First-principles data

## I-42d CuAlS2(110) on Fd-3m C(110), fit 2
r2SCAN+rVV10 results
shortest interatomic distance across the interface: 1.89 Å

## Fddd TiSi2(001)/P-3m1 PtS2(0001)
r2SCAN+rVV10 results
shortest interatomic distance across the interface: 2.21 Å
interface dipole potential step ΔV: -1.67 eV

## Fm-3m PaN(100)/P21/c ZnAs2(100)
r2SCAN+rVV10 results
shortest interatomic distance across the interface: 2.07 Å
interface dipole potential step ΔV: -1.12 eV

## Im-3m Nb(100)/R-3m Ba3Nb2O8(01-12)
r2SCAN+rVV10 results
shortest interatomic distance across the interface: 1.96 Å
interface dipole potential step ΔV: 1.44 eV

## P63/mmc Ti(10-10)/Fm-3m CaO(100)
r2SCAN+rVV10 results
shortest interatomic distance across the interface: 2.06 Å
interface dipole potential step ΔV: 3.37 eV

## Fm-3m Yb(100)/R-3m RbLaO2(10-14)
r2SCAN+rVV10 results
shortest interatomic distance across the interface: 2.26 Å
interface dipole potential step ΔV: 2.92 eV

## I-42d CdSnP2(100)/F-43m GaAs(100), fit 2
r2SCAN+rVV10 results
shortest interatomic distance across the interface: 2.32 Å

## Pm-3m TbMg(100)/Pnnm FeAs2(101)
r2SCAN+rVV10 results
shortest interatomic distance across the interface: 2.60 Å
interface dipole potential step ΔV: -2.01 eV

## I4/mmm In(001)/Fm-3m PrN(100)
r2SCAN+rVV10 results
shortest interatomic distance across the interface: 2.34 Å
interface dipole potential step ΔV: 1.29 eV

## Fm-3m NdS(100)/P42/mnm TiO2(100)
r2SCAN+rVV10 results
shortest interatomic distance across the interface: 2.30 Å
interface dipole potential step ΔV: -3.16 eV

## Fm-3m Cu(100)/Fd-3m Gd2Sn2O7(110)
r2SCAN+rVV10 results
shortest interatomic distance across the interface: 1.94 Å
interface dipole potential step ΔV: 0.585 eV

## I4/mmm VNi3(101) on R-3m AgScO2(0001)
r2SCAN+rVV10 results
shortest interatomic distance across the interface: 1.88 Å
interface dipole potential step ΔV: 2.31 eV

## R-3c LaAlO3(01-12)/P2/c GdTaO4(001)
r2SCAN+rVV10 results
shortest interatomic distance across the interface: 2.15 Å

## Ia-3d Y3Al5O12(110)/F-43m CdS(110)
r2SCAN+rVV10 results
shortest interatomic distance across the interface: 2.09 Å

## P4/mmm NbRu(101) on Pm-3m KMgF3(100)
r2SCAN+rVV10 results
shortest interatomic distance across the interface: 2.19 Å
interface dipole potential step ΔV: 1.47 eV

## P63/mmc Cr2AlC(10-10) on R3m BaTiO3(11-20)
r2SCAN+rVV10 results
shortest interatomic distance across the interface: 1.82 Å
interface dipole potential step ΔV: 0.779 eV